Simulation summary

| compound | symmetry | theory | Curie temperature [K] | magnetic transition temperature from mean-field theory (MFT) [K] | Curie–Weiss temperature [K] | magnon bandwidth [meV] |
|---|---|---|---|---|---|---|
| Ti$_3$Cu$_3$Ga$_2$ | Pmmm, orthorhombic | r2SCAN | 149 | 334 | 317 | 509 |